Within HSE06, with the vacuum from r2SCAN+rVV10, the (20-1) surface of ThTa2O4N2 (space group C2/m) is found to have a HSE06 depth of the valence band maximum below the vacuum level of 7.00 eV and a depth of the HSE06 conduction band edge below the vacuum level at the most stable surface of 3.39 eV. K3NBr6 (space group C2/m) (start: HSE06) was studied in derived from G0W0 from HSE06, where its ΔEg (G₀W₀ − HSE06) equals 1.60 eV. Within r²SCAN, Li2CaGeO4 (space group I-42m) is found to have a ρ of 3.65 g/cm³. Cu2MoO4 (space group I41/a) was studied in the learned potential PET-MAD, at its own relaxed structure and not DFT's, where its volume V from ML-potential-only geometry optimization equals 66.10 Å³ per atom, its formation energy (MLIP relaxation, no DFT) equals -1.194 eV atom⁻¹ and its MLIP hull distance at the MLIP-optimized geometry equals 206 meV/atom.